Computed values

We ran PBEsol, harmonic, at constant volume on tetragonal barium hydride chloride (BaHCl) in P4/nmm, no. 129 and found that its isochoric heat capacity at T = 298 K from harmonic lattice dynamics (DFT-PBEsol) is 56.7 J/(mol K).